Simulation summary

r2SCAN predicts that Ag6InSb (P4/mmm) (remark: metallic, and in good metals electrons carry most of the heat) has a bulk over shear modulus of 3.57, a longitudinal sound speed of 3.57 km/s, a transverse sound speed of 1.61 km/s, a mean sound speed of 1.81 km/s, a Debye temperature of 203 K and a minimum lattice thermal conductivity of 0.53 W/(m K).

r2SCAN+rVV10 gives Ba₃Si₂As₄ (C2/c) a bulk over shear modulus of 1.68, a longitudinal sound speed of 4.07 km/s, a transverse sound speed of 2.34 km/s, a mean sound speed of 2.60 km/s, a Debye temperature of 249 K and a minimum lattice thermal conductivity of 0.50 W/(m K).

r2SCAN+rVV10 gives CsRb₂TlBr₄ (P2/m) a bulk over shear modulus of 2.47, a longitudinal sound speed of 2.46 km/s, a transverse sound speed of 1.26 km/s, a mean sound speed of 1.41 km/s, a Debye temperature of 122 K and a minimum lattice thermal conductivity of 0.23 W/(m K).

r2SCAN predicts that Ni₅Cu₂Ga₂ (C2/m) (remark: metallic, and in good metals electrons carry most of the heat) has a bulk over shear modulus of 2.87, a longitudinal sound speed of 5.41 km/s, a transverse sound speed of 2.64 km/s, a mean sound speed of 2.96 km/s, a Debye temperature of 393 K and a minimum lattice thermal conductivity of 1.2 W/(m K).

r2SCAN predicts that CaYRh2In4 (Amm2) (remark: metallic, and in good metals electrons carry most of the heat) has a bulk over shear modulus of 3.02, a longitudinal sound speed of 4.02 km/s, a transverse sound speed of 1.93 km/s, a mean sound speed of 2.17 km/s, a Debye temperature of 231 K and a minimum lattice thermal conductivity of 0.56 W/(m K).

r2SCAN gives CsCl-type YbIr (remark: metallic, and in good metals electrons carry most of the heat) a bulk over shear modulus of 2.86, a longitudinal sound speed of 3.52 km/s, a transverse sound speed of 1.72 km/s, a mean sound speed of 1.93 km/s, a Debye temperature of 215 K and a minimum lattice thermal conductivity of 0.54 W/(m K).

r2SCAN gives Zr₄Cu₂O (Fd-3m) (remark: metallic, and in good metals electrons carry most of the heat) a bulk over shear modulus of 2.24, a longitudinal sound speed of 5.61 km/s, a transverse sound speed of 2.97 km/s, a mean sound speed of 3.32 km/s, a Debye temperature of 388 K and a minimum lattice thermal conductivity of 0.99 W/(m K).

r2SCAN gives ZnSbF₆ (R-3) (remark: metallic, and in good metals electrons carry most of the heat) a bulk over shear modulus of 0.69, a longitudinal sound speed of 3.16 km/s, a transverse sound speed of 2.22 km/s, a mean sound speed of 2.41 km/s, a Debye temperature of 295 K and a minimum lattice thermal conductivity of 0.71 W/(m K).

r2SCAN+rVV10 gives CuGaGeTe₄ (I-4) a bulk over shear modulus of 1.64, a longitudinal sound speed of 3.49 km/s, a transverse sound speed of 2.03 km/s, a mean sound speed of 2.25 km/s, a Debye temperature of 218 K and a minimum lattice thermal conductivity of 0.45 W/(m K).

r2SCAN gives Ti3Zn2Al2 (Cmmm) (remark: metallic, and in good metals electrons carry most of the heat) a bulk over shear modulus of 1.49, a longitudinal sound speed of 6.70 km/s, a transverse sound speed of 3.99 km/s, a mean sound speed of 4.42 km/s, a Debye temperature of 527 K and a minimum lattice thermal conductivity of 1.3 W/(m K).

r2SCAN predicts that NaErSe₂ (R-3m) has a bulk over shear modulus of 1.48, a longitudinal sound speed of 3.79 km/s, a transverse sound speed of 2.26 km/s, a mean sound speed of 2.50 km/s, a Debye temperature of 255 K and a minimum lattice thermal conductivity of 0.54 W/(m K).

r2SCAN predicts that AlCr₂Se₄ (Fd-3m) (remark: metallic, and in good metals electrons carry most of the heat) has a bulk over shear modulus of 2.70, a longitudinal sound speed of 4.76 km/s, a transverse sound speed of 2.37 km/s, a mean sound speed of 2.66 km/s, a Debye temperature of 285 K and a minimum lattice thermal conductivity of 0.69 W/(m K).